Simulation summary

Within r2SCAN+rVV10 with HSE06 band edges, RbLaS₂ (0001) deposited on rhombohedral Al₂O₃ (0001), lattice match 2 is found to have a valence offset (film less substrate) of 2.39 eV and a conduction offset (film less substrate) of -2.38 eV. Within r2SCAN+rVV10 with HSE06 band edges, LiI (110) deposited on Cu₂HgSiTe₄ (110), lattice match 3 is found to have a valence offset (film less substrate) of -1.28 eV and a conduction offset (film less substrate) of 2.99 eV. Within r2SCAN+rVV10 with HSE06 band edges, BaSrTi₂O₆ (100) [perovskite (110)] deposited on BAs (110) is found to have a valence offset (film less substrate) of -3.18 eV and a conduction offset (film less substrate) of -1.63 eV. Si₃Ge (112) [diamond structure (110)] deposited on Ge (110) was studied in r2SCAN+rVV10 with dielectric-dependent hybrid r2SCAN band edges (remark: not checked against measurements), where its valence offset (film less substrate) equals -0.61 eV and its conduction offset (film less substrate) equals -0.42 eV.